DFT results

vdW-DF-cx predicts that AlInScZr (I4/mmm) has a cell volume (Z = 4) of 325.4 Å³ and a volume per atom of 20.34 Å³. r²SCAN gives Si₂Ge₃C (Imm2) a cell volume (12 atoms) of 214.5 Å³. r²SCAN predicts that AlIr₆Y₂B₃ (P-6m2) has a cell volume of 172.2 Å³, a number of formula units Z of 1 and a volume per atom of 14.35 Å³. HSE predicts that CuAgZr₄ (Cmmm) has a cell volume of 246.5 Å³ and a number of formula units Z of 2. r²SCAN gives Ga₆Cu₃Y₂ (P-62m) a cell volume (Z = 1) of 193.1 Å³. r2SCAN+rVV10 gives Pb₄AsP₃ (P-3) a cell volume of 467.8 Å³ and a number of formula units Z of 2. HSE06+D3 predicts that Cd₄OHICl₂F₄ (R-3m) has a cell volume (hexagonal axes) of 1353 Å³, a number of formula units Z of 6 and a volume per atom of 17.35 Å³. GGA-PBE predicts that YRhBi (F-43m) has a cell volume of 297.1 Å³ and a number of atoms in the cell of 12. r2SCAN+D4 gives arsenic triiodide (Fdd2) a cell volume of 2534 Å³ and a number of formula units Z of 16. MS-PBEl predicts that Sr₃BPO₃ (P6₃/mmc) has a cell volume of 315.6 Å³, a number of formula units Z of 2 and a volume per atom of 19.72 Å³. r²SCAN predicts that ZrVP (Pnma) has a cell volume (12 atoms) of 183.4 Å³. Stillinger-Weber (force field) gives ordered Cd₀.₇₅Zn₀.₂₅S₀.₅Se₀.₅ (Pm) a cell volume (8 atoms) of 199.7 Å³.